Compound & Space group & System & Method & Result \\
\hline
SrCa$_2$O$_3$ & P-3m1 & T/K = 300 & r2SCAN & lattice thermal conductivity (κ$_l$) along [100] 9.5 W/mK; κ$_L$,b 9.5 W/mK; lattice thermal conductivity κ$_l$ in the c direction 8.2 W/mK \\
Al$_2$TeSe$_4$ & I4/m & T/K = 300 & r2SCAN+rVV10 & κ$_L$ 4.9 W/mK; phonon thermal conductivity of the isotopically pure crystal 5.0 W/mK; lattice thermal conductivity κ$_L$ for 100 nm grains 3.0 W/mK; lattice thermal diffusivity (D$_{lat}$) 3.3 mm²/s; C$_V$ 1.48 MJ/(m³ K); heat-capacity-weighted anharmonic linewidth (% of frequency) 1.1 \\
TlFeBr$_3$ & Pnma & T/K = 300 & r2SCAN+U+rVV10 & lattice thermal conductivity (κ$_l$) along [100] 0.43 W/mK; κ$_L$,b 0.85 W/mK; lattice thermal conductivity κ$_l$ in the c direction 0.39 W/mK \\
cubic antiperovskite K$_3$OI & - & T/K = 300 & r2SCAN+rVV10 & κ$_L$ 0.97 W/mK; phonon thermal conductivity of the isotopically pure crystal 0.97 W/mK; lattice thermal conductivity κ$_L$ for 100 nm grains 0.87 W/mK; lattice thermal diffusivity (D$_{lat}$) 0.71 mm²/s; C$_V$ 1.37 MJ/(m³ K); heat-capacity-weighted anharmonic linewidth (% of frequency) 5.2 \\